Calculated properties

[HSE06+D3] Sn2Se3 (tin sesquiselenide) (Pnma): computed band gap = 0.46 eV
[r2SCAN] Ti5Co4Pd (P4/mmm): Ti–Co nearest-neighbor distance = 2.59 Å, Ti–Pd nearest-neighbor distance = 2.74 Å